r2SCAN+rVV10 run on CuZrF6·4H2O [P21/c] finished: C_V at 50 K = 68 J/(mol K), C_V at 100 K = 146 J/(mol K), C_V at 200 K = 244 J/(mol K), C_V at 298 K = 302 J/(mol K), C_V at 600 K = 378 J/(mol K), C_V at 1000 K = 418 J/(mol K)
r2SCAN+U run on K2CrH2F8 [P21/c] finished: C_V at 50 K = 72 J/(mol K), C_V at 100 K = 140 J/(mol K), C_V at 200 K = 208 J/(mol K), C_V at 298 K = 243 J/(mol K), C_V at 600 K = 286 J/(mol K), C_V at 1000 K = 303 J/(mol K)
r2SCAN+U run on monoclinic BaCo₂(PO₄)₂ [#14] finished: C_V at 50 K = 55 J/(mol K), C_V at 100 K = 110 J/(mol K), C_V at 200 K = 182 J/(mol K), C_V at 298 K = 224 J/(mol K), C_V at 600 K = 285 J/(mol K), C_V at 1000 K = 308 J/(mol K)
DFT (r2SCAN) run on L12 LaSn₃ finished: C_V at 50 K = 63.6 J/(mol K), C_V at 100 K = 87.6 J/(mol K), C_V at 200 K = 96.4 J/(mol K), C_V at 298 K = 98.4 J/(mol K), C_V at 600 K = 99.2 J/(mol K), C_V at 1000 K = 99.6 J/(mol K)
DFT (r2SCAN) run on MgUB2O7 [Pbcm] finished: C_V at 50 K = 31 J/(mol K), C_V at 100 K = 77 J/(mol K), C_V at 200 K = 140 J/(mol K), C_V at 298 K = 177 J/(mol K), C_V at 600 K = 233 J/(mol K), C_V at 1000 K = 256 J/(mol K)
r2SCAN+rVV10 run on tetragonal In₂AlAs₃ [#119] finished: C_V at 50 K = 46.8 J/(mol K), C_V at 100 K = 90.6 J/(mol K), C_V at 200 K = 127.8 J/(mol K), C_V at 298 K = 139.2 J/(mol K), C_V at 600 K = 147.0 J/(mol K), C_V at 1000 K = 148.8 J/(mol K)
r2SCAN+rVV10 run on C3H9AlO9 [R-3] finished: C_V at 50 K = 46 J/(mol K), C_V at 100 K = 112 J/(mol K), C_V at 200 K = 194 J/(mol K), C_V at 298 K = 249 J/(mol K), C_V at 600 K = 363 J/(mol K), C_V at 1000 K = 440 J/(mol K)
r2SCAN+U run on orthorhombic MnTiO₃ [#63] finished: C_V at 50 K = 15.5 J/(mol K), C_V at 100 K = 41.0 J/(mol K), C_V at 200 K = 76.5 J/(mol K), C_V at 298 K = 95.0 J/(mol K), C_V at 600 K = 115.0 J/(mol K), C_V at 1000 K = 121.0 J/(mol K) [measured: MnTiO3 (I, R-3): heat capacity 23.63 cal/(mol K) (290 K)]
r2SCAN+rVV10 run on monoclinic MnPtS₄ [#12] finished: C_V at 50 K = 22.2 J/(mol K), C_V at 100 K = 63.0 J/(mol K), C_V at 200 K = 114.0 J/(mol K), C_V at 298 K = 131.4 J/(mol K), C_V at 600 K = 144.6 J/(mol K), C_V at 1000 K = 147.6 J/(mol K)
DFT (r2SCAN) run on tetragonal BeCdSi₂P₄ [#82] finished: C_V at 50 K = 26.4 J/(mol K), C_V at 100 K = 66.4 J/(mol K), C_V at 200 K = 130.4 J/(mol K), C_V at 298 K = 161.6 J/(mol K), C_V at 600 K = 188.8 J/(mol K), C_V at 1000 K = 195.2 J/(mol K)
DFT (r2SCAN) run on tetragonal BaCu₈P₄ [#87] finished: C_V at 50 K = 107 J/(mol K), C_V at 100 K = 203 J/(mol K), C_V at 200 K = 278 J/(mol K), C_V at 298 K = 302 J/(mol K), C_V at 600 K = 318 J/(mol K), C_V at 1000 K = 322 J/(mol K)
DFT (r2SCAN) run on Li4NCl [R-3m] finished: C_V at 50 K = 13.8 J/(mol K), C_V at 100 K = 45.6 J/(mol K), C_V at 200 K = 92.4 J/(mol K), C_V at 298 K = 116.4 J/(mol K), C_V at 600 K = 139.8 J/(mol K), C_V at 1000 K = 145.8 J/(mol K)
DFT (r2SCAN) run on orthorhombic AgMgF₃ [#62] finished: C_V at 50 K = 28.0 J/(mol K), C_V at 100 K = 58.5 J/(mol K), C_V at 200 K = 93.5 J/(mol K), C_V at 298 K = 108.0 J/(mol K), C_V at 600 K = 120.0 J/(mol K), C_V at 1000 K = 123.0 J/(mol K)
r2SCAN+U run on NiCoRhO4 [P4122] finished: C_V at 50 K = 13.3 J/(mol K), C_V at 100 K = 47.6 J/(mol K), C_V at 200 K = 105.0 J/(mol K), C_V at 298 K = 135.1 J/(mol K), C_V at 600 K = 163.1 J/(mol K), C_V at 1000 K = 170.1 J/(mol K)
r2SCAN+U run on rhombohedral FeZr₃F₁₅ [#167] finished: C_V at 50 K = 51 J/(mol K), C_V at 100 K = 165 J/(mol K), C_V at 200 K = 323 J/(mol K), C_V at 298 K = 391 J/(mol K), C_V at 600 K = 450 J/(mol K), C_V at 1000 K = 466 J/(mol K)
DFT (r2SCAN) run on cristobalite-type GeO₂ [#92] finished: C_V at 50 K = 9.9 J/(mol K), C_V at 100 K = 23.4 J/(mol K), C_V at 200 K = 41.1 J/(mol K), C_V at 298 K = 52.2 J/(mol K), C_V at 600 K = 66.6 J/(mol K), C_V at 1000 K = 71.7 J/(mol K) [measured: GeO2 (phase not stated): heat capacity 52.1 J/(mol K) (298 K)]